DFT results

When Ba8LaYO10 (P4) is calculated with r²SCAN, the unit cell volume is 398.7 Å³, the number of formula units Z is 1 and the volume per atom is 19.94 Å³.

We ran PBEsol on InCu2Sn (P-6m2) and found that its conventional cell volume (Z = 1) is 72.45 Å³.

When Na2ScSbSe4 (P2/m, monoclinic) is calculated with r²SCAN, the volume of the unit cell (Z = 1) is 195.6 Å³ and the volume per atom is 24.45 Å³.

When Ca6Pd2O (P21/c, monoclinic) is calculated with r²SCAN, the conventional cell volume is 468.2 Å³ and the number of atoms in the cell is 18.